| Crystal | Symmetry | Case | Method | Remark | Result |
|---|---|---|---|---|---|
| Y3Cu intermetallic | Pnma | - | DFT-r2SCAN | - | electronic DOS at the Fermi energy 1.04 per eV per atom |
| In2TeS5 | P1 | - | DFT-r2SCAN | signs depend on the cell's orientation | second harmonic generation (SHG) coefficient d13 -14.8 pm/V; second harmonic generation (SHG) coefficient d33 11.5 pm/V; second harmonic generation (SHG) coefficient d31 -10.9 pm/V; second harmonic generation (SHG) coefficient d32 -9.68 pm/V; second harmonic generation (SHG) coefficient d11 -8.87 pm/V; second harmonic generation (SHG) coefficient d12 -6.26 pm/V |
| SnTiSiGeO7 | P1 | at the lattice parameters of SnHfSiGeO7 | DFT-PBEsol | - | lowest Γ-point phonon frequency excluding acoustic modes (imaginary reported as negative) 70.85 cm^-1 |
| barium dysprosium silver sulfide (Ba2DyAg5S6) | C2/m | - | DFT-r2SCAN | - | NN Ag–S separation 2.39 angstrom; NN Dy–S separation 2.77 angstrom; NN Ba–S separation 3.16 angstrom |